Simulation summary

optPBE-vdW predicts that Ba2SrNAs in P4/mmm has a Hill-averaged shear modulus GH of 29.68 GPa, a polycrystalline Young's modulus (Hill) of 72.16 GPa, a C11 of 85.58 GPa, a C12 of 19.31 GPa, a C13 of 18.77 GPa and a C33 of 96.33 GPa.
PET-OMat-S (machine-learned potential) predicts that HfNbV2C4 in P2/m has a Hill-averaged shear modulus GH of 167.4 GPa, a polycrystalline Young's modulus (Hill) of 412.5 GPa, a VRH Poisson's ratio of 0.232, a longitudinal sound velocity vl (polycrystalline) of 7.578 km/s, a shear sound speed (polycrystalline) of 4.477 km/s and a θD from elastic constants of 675.0 K.
EAM (force field) predicts that ZrPd5 in Cmmm has a Hill-averaged shear modulus GH of 30.32 GPa, a polycrystalline Young's modulus (Hill) of 85.14 GPa, a VRH Poisson's ratio of 0.404, a longitudinal sound velocity vl (polycrystalline) of 4.217 km/s, a shear sound speed (polycrystalline) of 1.691 km/s and a θD from elastic constants of 225.0 K.
GFN1-xTB (tight binding) predicts that GaAl3AsP2Bi in Cm has a Hill-averaged shear modulus GH of 23.48 GPa, a polycrystalline Young's modulus (Hill) of 61.64 GPa, a maximum phonon frequency at Γ (simulation cell) of 338.1 cm⁻¹, an energy of mixing ΔE_mix (reference states: GaAl3P3Bi and GaAl3As3Bi, both in space group R3m) of -10.37 meV per atom, a VRH Poisson's ratio of 0.313 and a longitudinal sound velocity vl (polycrystalline) of 4.583 km/s.
MACE-MPA-0 (machine-learned potential) gives NbGeO4 in Cmmm ((1+1) SL) a Hill-averaged shear modulus GH of 93.22 GPa, a polycrystalline Young's modulus (Hill) of 240.4 GPa, a maximum phonon frequency at Γ (simulation cell) of 609.4 cm⁻¹, a VRH Poisson's ratio of 0.289, a longitudinal sound velocity vl (polycrystalline) of 7.425 km/s and a shear sound speed (polycrystalline) of 4.043 km/s.
DFT-PBEsol gives In2Al3AsBi4 in R3m (fixed In2Al3AsSb4 cell) a Hill-averaged shear modulus GH of 19.58 GPa, a polycrystalline Young's modulus (Hill) of 52.97 GPa, a C11 of 90.32 GPa, a C12 of 48.36 GPa, a C13 of 41.12 GPa and a C33 of 97.30 GPa.
MACE-MPA-0 (machine-learned potential) predicts that Sc4As3Se in Cmmm has a Hill-averaged shear modulus GH of 58.11 GPa, a polycrystalline Young's modulus (Hill) of 140.1 GPa, a VRH Poisson's ratio of 0.206, a longitudinal sound velocity vl (polycrystalline) of 5.672 km/s, a shear sound speed (polycrystalline) of 3.453 km/s and a θD from elastic constants of 414.3 K.
EAM (force field) predicts that WMo2Pt in P4/mmm has a Hill-averaged shear modulus GH of 32.01 GPa, a polycrystalline Young's modulus (Hill) of 89.57 GPa, a C11 of 174.8 GPa, a C12 of 137.5 GPa, a C13 of 138.8 GPa and a C33 of 157.0 GPa.
MACE-MPA-0 (machine-learned potential) predicts that Ba2Sr2As2O in I4/mmm has a Hill-averaged shear modulus GH of 26.68 GPa, a polycrystalline Young's modulus (Hill) of 65.45 GPa, a C11 of 87.84 GPa, a C12 of 23.55 GPa, a C13 of 18.43 GPa and a C33 of 66.65 GPa.
DFT-PBEsol predicts that double perovskite Sr2AlTaO6 has a Hill-averaged shear modulus GH of 114.7 GPa, a polycrystalline Young's modulus (Hill) of 284.9 GPa, a C11 of 322.7 GPa, a C12 of 114.1 GPa and a C44 of 122.2 GPa.
PET-OMat-S (machine-learned potential) predicts that InAl3PSb3 in R3m has a Hill-averaged shear modulus GH of 27.70 GPa, a polycrystalline Young's modulus (Hill) of 70.46 GPa, a C11 of 94.41 GPa, a C12 of 34.74 GPa, a C13 of 26.79 GPa and a C33 of 97.54 GPa.
PET-OMat-S (machine-learned potential) gives BaIr2O6 in P-31m a Hill-averaged shear modulus GH of 34.18 GPa, a polycrystalline Young's modulus (Hill) of 90.81 GPa, a C11 of 181.1 GPa, a C12 of 106.9 GPa, a C13 of 50.90 GPa and a C33 of 92.13 GPa.
MACE-MPA-0 (machine-learned potential) predicts that Mg3Zn2S3Se2 in Cm has a Hill-averaged shear modulus GH of 21.79 GPa, a polycrystalline Young's modulus (Hill) of 57.87 GPa, a maximum phonon frequency at Γ (simulation cell) of 334.4 cm⁻¹, an energy of mixing ΔE_mix (reference states: Zn5S3Se2 and Mg5S3Se2, both in space group Cm) of 19.71 meV per atom, a VRH Poisson's ratio of 0.328 and a longitudinal sound velocity vl (polycrystalline) of 5.122 km/s.
PET-MAD-S 1.6 (machine-learned potential) predicts that Ag2SnSi3As6 in P1 has a Hill-averaged shear modulus GH of 24.89 GPa, a polycrystalline Young's modulus (Hill) of 65.41 GPa, a maximum phonon frequency at Γ (simulation cell) of 406.9 cm⁻¹, an energy of mixing ΔE_mix (reference states: AgSn2As3 and AgSi2As3, both in space group Cc) of 11.03 meV per atom, a VRH Poisson's ratio of 0.314 and a longitudinal sound velocity vl (polycrystalline) of 4.253 km/s.
WC gives MgZn3Se3Te in P3m1 a Hill-averaged shear modulus GH of 22.00 GPa, a polycrystalline Young's modulus (Hill) of 58.36 GPa, a C11 of 87.57 GPa, a C12 of 42.98 GPa and a C13 of 34.84 GPa.
MACE-MPA-0 (machine-learned potential) gives HfCr3Zn2N2 in Cm a Hill-averaged shear modulus GH of 67.01 GPa, a polycrystalline Young's modulus (Hill) of 172.1 GPa, a maximum phonon frequency at Γ (simulation cell) of 468.4 cm⁻¹, an energy of mixing ΔE_mix (reference states: Cr2ZnN and Hf2ZnN, both in space group P63/mmc) of 42.56 meV per atom, a VRH Poisson's ratio of 0.284 and a longitudinal sound velocity vl (polycrystalline) of 5.114 km/s.
MACE-MPA-0 (machine-learned potential) gives HfZrCu2 in P4mm a Hill-averaged shear modulus GH of 49.21 GPa, a polycrystalline Young's modulus (Hill) of 130.2 GPa, a C11 of 172.4 GPa, a C12 of 95.36 GPa, a C13 of 103.2 GPa and a C33 of 153.0 GPa.
PET-OMat-S (machine-learned potential) predicts that Ta4MgC2As in P-6m2 has a Hill-averaged shear modulus GH of 91.57 GPa, a polycrystalline Young's modulus (Hill) of 225.2 GPa, a C11 of 273.8 GPa, a C12 of 64.96 GPa, a C13 of 82.99 GPa and a C33 of 241.8 GPa.
MACE-MPA-0 (machine-learned potential) predicts that Zn2InGa3O8 in R-3m has a Hill-averaged shear modulus GH of 69.00 GPa, a polycrystalline Young's modulus (Hill) of 180.8 GPa, a C11 of 262.3 GPa, a C12 of 114.9 GPa, a C13 of 97.30 GPa and a C33 of 285.7 GPa.
SevenNet-l3i5 (machine-learned potential) gives LiMg2AlSe4 in I-4 a Hill-averaged shear modulus GH of 15.53 GPa, a polycrystalline Young's modulus (Hill) of 41.08 GPa, a C11 of 51.04 GPa, a C12 of 33.67 GPa, a C13 of 31.49 GPa and a C33 of 51.98 GPa.
PET-OMAD-S (machine-learned potential) gives NaBaAgSnTe4 in I-4 (remark: doubtful: the cell is unstable against strain in DFT) a Hill-averaged shear modulus GH of 6.63 GPa, a polycrystalline Young's modulus (Hill) of 18.30 GPa, a C11 of 47.19 GPa, a C12 of 26.81 GPa, a C13 of 15.86 GPa and a C33 of 28.87 GPa.
MACE-MPA-0 (machine-learned potential) predicts that LuScCu4O8 in I-4 has a Hill-averaged shear modulus GH of 62.08 GPa, a polycrystalline Young's modulus (Hill) of 165.9 GPa, a maximum phonon frequency at Γ (simulation cell) of 577.4 cm⁻¹, an energy of mixing ΔE_mix (reference states: ScCu2O4 and LuCu2O4, both in space group I41/a) of 1.539 meV per atom, a VRH Poisson's ratio of 0.336 and a longitudinal sound velocity vl (polycrystalline) of 6.065 km/s.
PET-OMAD-S (machine-learned potential) predicts that Sr3CaSe4 in Pm-3m has a Hill-averaged shear modulus GH of 28.58 GPa, a polycrystalline Young's modulus (Hill) of 71.79 GPa, a maximum phonon frequency at Γ (simulation cell) of 159.2 cm⁻¹, an energy of mixing ΔE_mix (reference states: SrSe and CaSe, both in space group Fm-3m) of 16.80 meV per atom, a VRH Poisson's ratio of 0.256 and a longitudinal sound velocity vl (polycrystalline) of 4.414 km/s.
LC-ωPBE predicts that Ba2ScFeO6 in Fm-3m (remark: not the ground state) has a Hill-averaged shear modulus GH of 109.4 GPa, a polycrystalline Young's modulus (Hill) of 270.8 GPa, a C11 of 297.4 GPa, a C12 of 108.9 GPa, a C44 of 120.8 GPa and a largest on-site spin moment of 2.581 μB.
DFT-PBEsol gives RaCaScPO6 in F-43m a Hill-averaged shear modulus GH of 55.99 GPa, a polycrystalline Young's modulus (Hill) of 152.0 GPa, a C11 of 292.5 GPa, a C12 of 120.3 GPa and a C44 of 41.67 GPa.
PET-OMat-S (machine-learned potential) gives FeCo2Pt4Ni in P2/m a Hill-averaged shear modulus GH of 108.2 GPa, a polycrystalline Young's modulus (Hill) of 227.3 GPa, a VRH Poisson's ratio of 0.051, a longitudinal sound velocity vl (polycrystalline) of 3.797 km/s, a shear sound speed (polycrystalline) of 2.612 km/s and a θD from elastic constants of 357.7 K.
DFT-PBEsol gives Na2HfF6 in P-31m a Hill-averaged shear modulus GH of 23.57 GPa, a polycrystalline Young's modulus (Hill) of 60.16 GPa, a C11 of 67.01 GPa, a C12 of 26.36 GPa, a C13 of 36.89 GPa and a C33 of 71.57 GPa.
MACE-MPA-0 (machine-learned potential) predicts that CaYCu4 in F-43m has a Hill-averaged shear modulus GH of 25.01 GPa, a polycrystalline Young's modulus (Hill) of 67.06 GPa, a C11 of 97.26 GPa, a C12 of 56.66 GPa, a C44 of 28.75 GPa and a VRH Poisson's ratio of 0.341.
MACE-MPA-0 (machine-learned potential) predicts that Zn2Ni3As in R-3m has a Hill-averaged shear modulus GH of 48.86 GPa, a polycrystalline Young's modulus (Hill) of 129.6 GPa, a C11 of 169.3 GPa, a C12 of 78.55 GPa, a C13 of 93.88 GPa and a C33 of 285.2 GPa.
DFT-r2SCAN predicts that TiRuPtSn in Imm2 has a Hill-averaged shear modulus GH of 80.91 GPa, a polycrystalline Young's modulus (Hill) of 214.9 GPa, a VRH Poisson's ratio of 0.328, a longitudinal sound velocity vl (polycrystalline) of 5.112 km/s, a shear sound speed (polycrystalline) of 2.586 km/s and a θD from elastic constants of 343.4 K.
PET-OMat-S (machine-learned potential) predicts that Cu2GeTeSe2 in Cmc21 has a Hill-averaged shear modulus GH of 22.77 GPa, a polycrystalline Young's modulus (Hill) of 60.07 GPa, a maximum phonon frequency at Γ (simulation cell) of 245.8 cm⁻¹, a VRH Poisson's ratio of 0.319, a longitudinal sound velocity vl (polycrystalline) of 3.905 km/s and a shear sound speed (polycrystalline) of 2.012 km/s.
Stillinger-Weber (force field) gives Hg3TeSe2 in Cmc21 a Hill-averaged shear modulus GH of 17.11 GPa, a polycrystalline Young's modulus (Hill) of 45.90 GPa, a maximum phonon frequency at Γ (simulation cell) of 213.2 cm⁻¹, a VRH Poisson's ratio of 0.341, a longitudinal sound velocity vl (polycrystalline) of 2.940 km/s and a shear sound speed (polycrystalline) of 1.443 km/s.